Simulation summary

With PBEsol+DMFT, we obtain for a (100) thin film of Co2Ge (dicobalt germanide) (approximately 7 Å thick) an electronic heat capacity coefficient γ of 31.56 mJ/(mol K²).
With r2SCAN+rVV10, we obtain for CsCoUSe3 in P21/m an energy above hull of 9 meV/atom, a cohesive energy of 4.55 eV/atom, a states at Fermi level of 0.36 per eV per atom, an unenhanced Sommerfeld coefficient of 5.10 mJ/(mol K²), a density of 6.05 g/cm³ and a formation energy with spin-orbit coupling of -1.233 eV/atom.
With r2SCAN, we obtain for Rh2P (dirhodium phosphide) in Fm-3m a vibrational entropy (50 K) of 4.5 J/(mol K), a vibrational entropy (100 K) of 20.1 J/(mol K), a vibrational entropy (200 K) of 53.4 J/(mol K), a vibrational entropy (298 K) of 78.6 J/(mol K), a vibrational entropy (600 K) of 127.8 J/(mol K) and a vibrational entropy (1000 K) of 165.3 J/(mol K).
With r2SCAN+U, we obtain for MnV2O6 in C2/c an isochoric heat capacity (50 K) of 29.7 J/(mol K), an isochoric heat capacity (100 K) of 76.5 J/(mol K), an isochoric heat capacity (200 K) of 134.1 J/(mol K), an isochoric heat capacity (298 K) of 164.7 J/(mol K), an isochoric heat capacity (600 K) of 203.4 J/(mol K) and an isochoric heat capacity (1000 K) of 216.0 J/(mol K).